* antimonene/SnS2 bilayer: r2SCAN+rVV10 with HSE06 band edges (remark: unreliable, as it has next to no gap; this method failed a lab check: barrier for holes) valence band lineup (bottom layer measured from the top layer) -2.432 eV
* CdBr2 on WSeS: r2SCAN+rVV10 with HSE06 band edges (remark: this method failed a lab check: barrier for holes) valence band lineup (bottom layer measured from the top layer) 1.99 eV